Computed values

According to r2SCAN+rVV10, WO₃ (No. 129) has a net moment of 0.00 μB/formula unit.